Computed values

Compound & Symmetry & Method & ρ_ph(300 K) along the best-conducting direction (r2SCAN, SOC-corrected where applicable) [micro-ohm cm] \\
\hline
Ti₂CH₂ & P3̄m1 & r2SCAN meta-GGA & 12.90 \\